MgGa2SiAs4 (I-42m), C on As's site by r2SCAN with HSE06 band edges (remark: further charges may be stable) -> number of unpaired electrons in the 0 charge state 1, number of unpaired electrons in the -1 charge state 0.00
In<sub>6</sub>WO<sub>12</sub> (#148), tungsten-on-indium antisite defect by r2SCAN with HSE06 band edges (remark: further charges may be stable) -> number of unpaired electrons in the +3 charge state 0.00, number of unpaired electrons in the +2 charge state 1
ordered Sc<sub>0.25</sub>Al<sub>0.75</sub>N (#8), nitrogen-on-aluminum antisite defect, site 2a at 0.49 0 0.49 by r2SCAN with HSE06 band edges -> number of unpaired electrons in the +2 charge state 0.00, number of unpaired electrons in the 0 charge state 0.00, number of unpaired electrons in the -1 charge state 1, number of unpaired electrons in the -2 charge state 0.00, number of unpaired electrons in the -3 charge state 1, number of unpaired electrons in the -4 charge state 0.00
Ba<sub>2</sub>GeAs<sub>2</sub> (#14), hydrogen interstitial defect by r2SCAN+rVV10 with HSE06 band edges -> number of unpaired electrons in the +1 charge state 0.00, number of unpaired electrons in the 0 charge state 1, number of unpaired electrons in the -1 charge state 0.00